According to BLYP, TaNi$_{7}$ [Fm$\bar{3}$m] has a density of states within about 0.2 eV of the Fermi level of 1.233 states/eV per atom, a spin polarisation near the Fermi level of -23.57 % and a largest spin moment on one atom of 0.295 μB.

According to r²SCAN, SrAu$_{2}$Cd [R$\bar{3}$m] has a density of states within about 0.2 eV of the Fermi level of 0.379 states/eV per atom, a mean Fermi velocity of 8.828 10⁵ m/s, a Drude plasma energy (mean over directions) of 5.904 eV, a Drude plasma energy (in the basal plane) of 6.728 eV, a resistivity times mean free path, ρλ (mean over directions) of 14.43 10⁻¹⁶ Ω m² and a resistivity times mean free path, ρλ (in the basal plane) of 11.50 10⁻¹⁶ Ω m².